DFT results

A15 Nb3Os (Pm-3n) by r2SCAN with the coupling to phonons -> Sommerfeld constant γ from r2SCAN 10.34 mJ/(mol K²)